formula; symmetry; case; method; remark; result
monoclinic I6InY; C2; -; HSE; -; calculated electronic band gap 2.4 eV
monoclinic C16H12N6Pd; P2_1/c; -; r²SCAN; -; r2SCAN band gap without spin-orbit coupling 2.43 eV
orthorhombic Fe2OS2Sr; Pmmn; at 300 K; r²SCAN; -; "50% quantile of the κL-weighted phonon frequency distribution for a 100 nm grain size 66 cm⁻¹; 90% quantile of the κL-weighted phonon frequency distribution for a 100 nm grain size 141 cm⁻¹"
monoclinic CsF6ORe; P2_1/c; -; r²SCAN; -; "energy above the ground-state hull 0.0 meV atom⁻¹; cohesive energy 4.34 eV/atom; theoretical density 4.86 g/cc; spin-orbit-corrected formation energy per atom -2.519 eV/atom"
tetragonal BaIn2MgRu; P4/mmm; -; r²SCAN; -; "CIE L* 72; CIE 1976 a* coordinate 0.00; colour coordinate b* 1; chroma (C*ab) 1"
C5H5NICl; P-1; -; r2SCAN+rVV10; -; "average Bader volume of C 10.4 Å3; average Bader volume of H 5.2 Å3; average Bader volume of N 13.2 Å3; average Bader volume of I 53.6 Å3; average Bader volume of Cl 30.3 Å3"
triclinic ordered Zr0.5Ti0.5O2; P1; -; r²SCAN; -; highest polar longitudinal optical phonon frequency 829 cm⁻¹
TaMoBC; Cmcm; (010) surface; r²SCAN; on (010), O next to Ta, H to C and Ta; "dissociation barrier of adsorbed H2O (r2SCAN) 0.51 eV; H2O dissociation TS energy (r2SCAN) -0.34 eV"
amorphous As34S34Se32; -; -; r²SCAN; a learned potential made the glass; static relative permittivity 10.355
tetragonal Rh6TaW; P4/mmm; -; r²SCAN; -; volume per atom 14 Å³ per atom
monoclinic FFeO3Te; P2_1/c; -; r2SCAN+U; -; magnetic moment 0.0 μB/atom
tetragonal Ba5PtSe4; I4/mmm; -; r2SCAN with spin–orbit coupling; The undoped crystal's own electrons and holes change the coefficient by 10 μV/K or more up to 10¹⁸ per cm³ at 900 K, and the second set's often at heavier doping and lower temperature too. Those values hang on the gap, and on giving electrons and holes the same relaxation time. r2SCAN usually makes a gap too narrow; thermopower S (undoped, a direction, 900 K) -677 μV K⁻¹
tetragonal Ag2Au4Sr; I4/mmm; -; r²SCAN; -; compression modulus 94 GPa
triclinic BeO3Rb4; P-1; -; r²SCAN; -; "pressure derivative of the band gap 166 meV/GPa; calculated hydrostatic deformation potential of the gap (dE_g/dlnV) -5.18 eV; calculated volume deformation potential of the minimum direct band gap -5.18 eV; K 31.3 GPa"
monoclinic Ba2CrO5; C2/m; -; r²SCAN; -; "pressure derivative of the band gap -88.3 meV/GPa; calculated hydrostatic deformation potential of the gap (dE_g/dlnV) 2.62 eV; calculated volume deformation potential of the minimum direct band gap 1.85 eV; K 29.7 GPa"
Ca2YMoO6; C2/m; -; r2SCAN+U; -; compression modulus 150 GPa
tetragonal CuGa2LaRh; P4/nmm; -; r²SCAN; -; "3d orbital population per Cu atom (occupied states) 9.7; occupied Cu 3d band center relative to the Fermi level -3.29 eV; 4s orbital population per Ga atom (occupied states) 1.2; occupied Ga 4s band center relative to the Fermi level -6.63 eV; 4p orbital population per Ga atom (occupied states) 2.2; occupied Ga 4p band center relative to the Fermi level -2.67 eV"
triclinic LaMnN2; P1; -; r2SCAN shifted to the HSE06 gap; -; "RI (long-wavelength limit) 3.63; ion-clamped dielectric constant 13.2; refractive index n (λ = 589 nm) 3.58; optical birefringence (λ → ∞) 0.510; Δn at 589 nm 0.248; direct absorption edge (α = 1 μm⁻¹) 1.18 eV"
Co(NH3)3(CN)3; R-3; -; HSE; -; "calculated minimum direct energy gap 5.96 eV; calculated band gap with SOC 5.89 eV"
monoclinic CdCu2S3SeSi; Cm; at 600 K; r²SCAN; -; "κph 1.8 W m-1 K-1; isotope-pure lattice thermal conductivity (LTC) 1.8 W m-1 K-1; lattice thermal conductivity including grain-boundary scattering (100 nm grains) 1.1 W m-1 K-1; thermal diffusivity α (lattice only) 0.89 mm²/s; CV per unit volume 2.03 MJ/(m³ K); heat-capacity-weighted relative anharmonic linewidth (% of phonon frequency) 7.7"
orthorhombic CsO4PuTl; Imma; -; r²SCAN; -; "closest Pu–O contact distance 1.87 Å; closest Tl–O contact distance 2.79 Å; closest Cs–O contact distance 2.91 Å"
P42/mnm GeO2(100) on R-3m KNdTe2(10-11); -; -; r2SCAN+rVV10 with HSE06 band edges; 4f levels left out; "valence band offset Ev(GeO2) − Ev(KNdTe2) -3.42 eV; conduction band offset Ec(GeO2) − Ec(KNdTe2) -1.26 eV"
trigonal F6NaPbSc; P-31c; -; HSE; -; "calculated minimum direct energy gap 6.67 eV; calculated band gap with SOC 6.11 eV; calculated Eg^dir (with SOC) 6.11 eV"
Sc2CO; R-3m; -; r²SCAN; -; "Vzz(Sc) 1.02 ×10²¹ V/m²; ηQ(Sc) 0.00; Sc NQCC (absolute value) 5.40 MHz; frequency of the uppermost Sc NQR line 1.16 MHz; Vzz(C) 0.25 ×10²¹ V/m²; ηQ(C) 0.00"